Simulation summary

Formula & Functional & Remark & Result \\
\hline
Pnma Sb2Se3(100) on I-42d AgAlSe2(101) & r2SCAN+rVV10 with HSE06 band edges & - & valence offset (film less substrate) 0.0557 eV; conduction offset (film less substrate) -0.916 eV \\
trigonal BaMg$_{2}$As$_{2}$(0001)/hexagonal LaBr$_{3}$(10$\bar{1}$0) heterojunction & r2SCAN+rVV10 with HSE06 band edges & - & valence offset (film less substrate) 2.82 eV; conduction offset (film less substrate) -0.0147 eV \\
Fm-3m SnTe(110) on I-42d AgAlTe2(101) & r2SCAN+rVV10 with HSE06 band edges & - & valence offset (film less substrate) 0.968 eV; conduction offset (film less substrate) -0.740 eV \\
Fm-3m Cs2SnCl6(110) on F-43m InAs(110) & r2SCAN+rVV10 with HSE06 band edges & - & valence offset (film less substrate) -3.17 eV; conduction offset (film less substrate) 0.46 eV \\
P-4m2 Ga2AsP(100) [zincblende (110)] on R-3m KErS2(10-14) & r2SCAN+rVV10 with HSE06 band edges & 4f levels left out & valence offset (film less substrate) 1.22 eV; conduction offset (film less substrate) -0.221 eV \\
R-3c LaAlO3(11-20) on Fd-3m Gd2Sn2O7(110) & r2SCAN+rVV10 with HSE06 band edges & 4f levels left out & valence offset (film less substrate) 1.09 eV; conduction offset (film less substrate) 1.78 eV \\
tetragonal InGaAs$_{2}$(112) [zincblende (110)]/cubic Ca$_{3}$SnO(110) heterojunction & r2SCAN+rVV10 with HSE06 band edges & - & valence offset (film less substrate) -0.84 eV; conduction offset (film less substrate) -0.52 eV \\
hexagonal CdS(10$\bar{1}$0)/tetragonal La$_{2}$O$_{2}$Te(101) heterojunction & r2SCAN+rVV10 with HSE06 band edges & - & valence offset (film less substrate) -1.37 eV; conduction offset (film less substrate) -1.79 eV \\
cubic CsF(100)/orthorhombic PbZrO$_{3}$(001) heterojunction & r2SCAN+rVV10 with HSE06 band edges & - & valence offset (film less substrate) -2.96 eV; conduction offset (film less substrate) 0.855 eV \\
chalcopyrite AgAlTe$_{2}$(101)/orthorhombic InBr(110) heterojunction & r2SCAN+rVV10 with HSE06 band edges & - & valence offset (film less substrate) -0.04 eV; conduction offset (film less substrate) 0.62 eV \\
orthorhombic Ta$_{3}$I$_{7}$(110)/trigonal HfS$_{2}$(0001) heterojunction & r2SCAN+rVV10 with HSE06 band edges & - & valence offset (film less substrate) 1.37 eV; conduction offset (film less substrate) 0.771 eV \\
tetragonal CuGaTe$_{2}$(110)/cubic CdS(110) heterojunction & r2SCAN+rVV10 with dielectric-dependent hybrid r2SCAN band edges & - & valence offset (film less substrate) 2.00 eV \\
cubic GaSb(110)/orthorhombic BaCeO$_{3}$(001) heterojunction & r2SCAN+rVV10 with HSE06 band edges & - & valence offset (film less substrate) 3.11 eV; conduction offset (film less substrate) -0.174 eV \\
P-3m1 MgAl2C2(10-11) on Fm-3m NaI(110) & r2SCAN+rVV10 with HSE06 band edges & - & valence offset (film less substrate) 2.13 eV; conduction offset (film less substrate) 0.19 eV \\
Fm-3m CaO(100) on P-3m1 BaMg2Sb2(10-11), fit 2 & r2SCAN+rVV10 with HSE06 band edges & - & valence offset (film less substrate) -2.57 eV; conduction offset (film less substrate) 1.57 eV \\
I-42d AgAlTe2(110) on P-4m2 CdZnTe2(112) [zincblende (110)], fit 2 & r2SCAN+rVV10 with dielectric-dependent hybrid r2SCAN band edges & not checked against measurements & valence offset (film less substrate) -0.04 eV; conduction offset (film less substrate) 0.44 eV \\
P-4m2 InGaAs2(112) [zincblende (110)] on F-43m CuBr(110) & r2SCAN+rVV10 with dielectric-dependent hybrid r2SCAN band edges & not checked against measurements & valence offset (film less substrate) 0.91 eV; conduction offset (film less substrate) -1.18 eV \\
cubic CaF$_{2}$(110)/tetragonal BaMoO$_{4}$(001) heterojunction & r2SCAN+rVV10 with HSE06 band edges & - & valence offset (film less substrate) -1.74 eV; conduction offset (film less substrate) 2.22 eV \\
tetragonal CuGaS$_{2}$(110)/orthorhombic Ca$_{2}$Ge(011) heterojunction & r2SCAN+rVV10 with HSE06 band edges & - & valence offset (film less substrate) -1.66 eV; conduction offset (film less substrate) -0.175 eV \\
hexagonal WSe$_{2}$(0001)/tetragonal SnO$_{2}$(101) heterojunction & r2SCAN+rVV10 with HSE06 band edges & - & valence offset (film less substrate) 2.95 eV; conduction offset (film less substrate) 1.51 eV \\
tetragonal HfO$_{2}$(101)/orthorhombic SrV$_{2}$O$_{6}$(100) heterojunction & r2SCAN+rVV10 with HSE06 band edges & - & valence offset (film less substrate) 2.45 eV; conduction offset (film less substrate) 4.55 eV \\
trigonal Tm$_{2}$O$_{2}$S(0001)/cubic HfO$_{2}$(111) heterojunction & r2SCAN+rVV10 with HSE06 band edges & 4f levels left out & valence offset (film less substrate) 0.78 eV; conduction offset (film less substrate) -0.52 eV \\
tetragonal WO$_{3}$(001)/cubic LiCl(100) heterojunction & r2SCAN+rVV10 with HSE06 band edges & - & valence offset (film less substrate) -1.32 eV; conduction offset (film less substrate) -7.55 eV \\
hexagonal MoS$_{2}$(0001)/hexagonal ZnO(0001)B heterojunction, lattice match 2 & r2SCAN+rVV10 with HSE06 band edges & - & valence offset (film less substrate) 0.144 eV; conduction offset (film less substrate) -0.931 eV \\
chalcopyrite CuInTe$_{2}$(001)/chalcopyrite ZnSnSb$_{2}$(100) heterojunction, lattice match 2 & HSE06 & not checked against measurements & valence offset (film less substrate) -0.07 eV; conduction offset (film less substrate) 0.41 eV \\
cubic CdTe(110)/rhombohedral RbNdSe$_{2}$(10$\bar{1}$4) heterojunction & r2SCAN+rVV10 with HSE06 band edges & 4f levels left out & valence offset (film less substrate) 0.33 eV; conduction offset (film less substrate) -0.88 eV \\
F-43m CdS(110) on Pmc21 ScAlN2(010) [wurtzite (10-10)] & r2SCAN+rVV10 with HSE06 band edges & - & valence offset (film less substrate) -0.311 eV; conduction offset (film less substrate) -2.41 eV \\
P4/ncc Sr3SiO5(101) on P63mc CdS(10-10) & r2SCAN+rVV10 with HSE06 band edges & - & valence offset (film less substrate) -0.572 eV; conduction offset (film less substrate) 2.85 eV \\
rhombohedral Sb$_{2}$Te$_{3}$(0001)/α-SrTa$_{2}$O$_{6}$(101) heterojunction & r2SCAN+rVV10 with HSE06 band edges & - & valence offset (film less substrate) 2.10 eV; conduction offset (film less substrate) -2.49 eV \\
cubic InP(110)/orthorhombic BaTiO$_{3}$(100) heterojunction, lattice match 2 & r2SCAN+rVV10 with HSE06 band edges & - & valence offset (film less substrate) 2.04 eV; conduction offset (film less substrate) -0.0892 eV \\
rhombohedral CrGeTe$_{3}$(0001)/cubic Ge(111) heterojunction & r2SCAN+rVV10 with HSE06 band edges & - & valence offset (film less substrate) -0.403 eV \\
PbFCl-type NdOCl(001)/chalcopyrite MgGeP$_{2}$(001) heterojunction & r2SCAN+rVV10 with HSE06 band edges & 4f levels left out & valence offset (film less substrate) -2.69 eV; conduction offset (film less substrate) 1.16 eV \\